r²SCAN gives 119Sn Mössbauer spectroscopy of Zr₄SnC₂P (space group #187) a tin isomer shift referenced to SnO₂ or CaSnO₃ of 2.08 mm/s, a ΔEQ(Sn) of 2.74 mm/s, an electric field gradient Vzz at Sn of -33.1 ×10²¹ V/m² and an asymmetry parameter of the electric field gradient at Sn of 0.00.
r²SCAN predicts that Sr₂RhPt₃In₄ (space group #115) has a ⟨V_Bader⟩(Sr) of 19.4 Å^3, a ⟨V_Bader⟩(Rh) of 23.2 Å^3, a ⟨V_Bader⟩(Pt) of 28.8 Å^3 and a ⟨V_Bader⟩(In) of 20.3 Å^3.
GGA-PBEsol predicts that Lu₃GeSe₂ (space group #71) has a lowest ω_opt(Γ) (< 0 if imaginary) of 69.52 cm^-1.
r2SCAN, for the best-conducting or the mean polarisation gives Ti₄Ge₂N₇ (space group #160) (remark: above a zero of ε1 at 0.64 eV that is too damped to count) an energy of the lowest-lying plasmon mode for the most conducting or the mean polarization of 13.43 eV.
r²SCAN gives ScAuGa (space group Pnma) an electric field gradient Vzz at Sc of -0.55 ×10²¹ V/m², an asymmetry parameter of the electric field gradient at Sc of 0.39, a magnitude of the Sc quadrupole coupling constant of 2.94 MHz, a highest pure quadrupole resonance frequency of scandium of 0.620 MHz, an electric field gradient Vzz at Ga of 8.24 ×10²¹ V/m² and an asymmetry parameter of the electric field gradient at Ga of 0.06.
HSE06 with r2SCAN's spin-orbit shift predicts that a bilayer with SnSe₂ on top of WTe₂ (remark: unreliable, as it has next to no gap) has a calculated energy gap of WTe₂ of 1.14 eV and a calculated energy gap of SnSe₂ of 1.45 eV.
r2SCAN with the coupling to phonons predicts that Ti₈C₃N₄ (space group #12) has a linear specific heat coefficient γel (r2SCAN, incl. any SOC correction) of 11.76 mJ/(mol K²).
r²SCAN gives L21 Ni₂NbAl a bulk modulus B of 199 GPa.
HSE06+SOC gives n-type carriers in Bi₃ScS₆ (space group #148) a highest power factor normalised by the relaxation time at 300 K of 7.3 ×10¹⁰ W/(m K² s), a highest power factor normalised by the relaxation time at 600 K of 11 ×10¹⁰ W/(m K² s) and a highest power factor normalised by the relaxation time at 900 K of 11 ×10¹⁰ W/(m K² s).
r²SCAN gives Mg₂In₃ (space group #166) a bulk modulus B of 46 GPa.
r2SCAN+rVV10 gives Ag₃Hg₂In₃Te₈ (space group #81) a shear elastic modulus of 13 GPa and a Young's modulus of elasticity of 37 GPa.
r²SCAN gives orthorhombic NaClO₄ (space group #63) a highest polar LO phonon frequency of 1207 cm^-1.
WC gives V₄Co₅Sb₅ (space group #82) (+2% biaxial strain in the (100) plane, other dimensions held) (remark: doubtful) a harmonic mean of the directional hole effective masses of 1.687 m₀.
r²SCAN predicts that Rh₄Pt₂In₂B (space group #139) has a reflectivity at 450 nm of 59 %, a reflectivity at 550 nm of 66 %, a reflectivity at 633 nm of 63 % and a reflectivity at 650 nm of 63 %.
r²SCAN gives Zr₂CuAl (space group #123) a lightness (L*) of 79, a redness (a*) of 3, a yellowness (b*) of 4 and a chroma (C*ab) of 5.
r²SCAN gives Li5US5 (space group C2/m) an electron effective mass of 7.90 m₀.
EAM (force field) gives Mg2Pd2Al (space group Immm) (+0.5% uniaxial strain along [001]) (remark: doubtful: it relaxed to a cell whose proportions differ from the given one's by over 8%) an E_strain of 0.089 meV/atom and a uniaxial stress (+ tensile, − compressive) of 0.305 GPa.
r²SCAN predicts that Sc₂BiAs (space group #166) has a volume of 23.6 Å³ per atom.
r²SCAN gives LaPt₂B (space group #180) (remark: metallic, and in good metals electrons carry most of the heat) a κel at 300 K from the Wiedemann–Franz relation of 15 W/m-K, a ratio of bulk to shear moduli (K/G) of 3.89, a vl of 3.81 km s⁻¹, a vt of 1.67 km s⁻¹, a vm of 1.88 km s⁻¹, a Debye temperature (ΘD) of 215 K and a minimum lattice thermal conductivity κ_min of 0.58 W/m-K.
r²SCAN predicts that RhPt₂Zn (space group #65) has a lowest ω_opt(Γ) (< 0 if imaginary) of 66.36 cm^-1.
r2SCAN shifted to the HSE06 gap+SOC gives Ba3Pa2As2O5 (space group I4/mmm) a calculated energy difference ΔE (absorption onset minus band gap) of 0.62 eV, a direct optical absorption onset E_onset at 10 μm⁻¹ of 2.46 eV, an optical absorption coefficient for vertical transitions at a wavelength of 589 nm of 4.8 per μm and an ideal solar cell efficiency for a 0.5 μm thick absorber with direct absorption only of 20.1 %.
r²SCAN predicts that Ba2Ca7 (space group P-31m) has a NN Ca–Ca separation of 3.92 Å, a NN Ba–Ba separation of 4.06 Å and a shortest Ba–Ca distance of 4.06 Å.
r2SCAN+rVV10 predicts that cubic Ir(100) on a cubic HfPdSn(100) substrate (remark: this method failed a lab check: work of separation) has an interfacial work of separation of 4.42 J/m².
PET-OMAD-S (machine-learned potential) gives In₂Al₃AsP₄ (space group #160) a Hill shear modulus of 34.37 GPa, a polycrystalline Young's modulus (Hill) of 88.91 GPa, a single-crystal elastic constant C11 of 124.5 GPa, a single-crystal elastic constant C12 of 49.24 GPa, a single-crystal elastic constant C13 of 40.38 GPa and a single-crystal elastic constant C33 of 137.0 GPa.
r2SCAN+rVV10 shifted to the HSE06 gap predicts that C₁₆H₁₈ClNO₂ (space group #4) has a direct optical absorption onset E_onset at 1 μm⁻¹ of 5.25 eV, a calculated energy difference ΔE (absorption onset minus band gap) of 0.00 eV, a direct optical absorption onset E_onset at 10 μm⁻¹ of 5.33 eV, an optical absorption coefficient for vertical transitions at a wavelength of 589 nm of 0.00 per μm and an ideal solar cell efficiency for a 0.5 μm thick absorber with direct absorption only of 0.0 %.
r²SCAN gives O3-NaScO₂ an electron Fröhlich parameter αe of 3.16, a polaron binding energy for electrons of 254 meV, a conduction-band polaron mass of 2.5 m₀, a Fröhlich polaron coupling constant for holes of 3.63, a stabilisation energy of the hole polaron of 290 meV and a hole-polaron mass m_pol of 4.8 m₀.
r²SCAN gives Pd3CuAu4 (space group C2/m) a calculated band gap of 0.00 eV.
r2SCAN+rVV10 gives Rb₃NaU₃Se₈ (space group #12) an enthalpy of formation of -1.56 eV per atom.
r2SCAN+rVV10 with HSE06 band edges gives interstitial Cl in antifluorite K₂PtCl₆ (space group #225) (remark: further charges may be stable) a (-/+) CTL above the VBM of 1.83 eV and a (-/+) CTL below the CBM of 1.24 eV.
r2SCAN+rVV10 predicts that NH4NaSO4·2H2O (space group P212121) has an O 2p electron count per atom (filled states) of 5.0 and a barycentre of the filled part of the O 2p band referenced to the valence band edge Ev of -2.65 eV.
r²SCAN predicts that Ca₃TeO₆ (space group #14) has a heat capacity per unit mass at 300 K of 0.571 J g⁻¹ K⁻¹.
v2-sregTM gives Ta2CrFe (space group P4/mmm) a net magnetization of 0.05 Bohr magnetons per atom.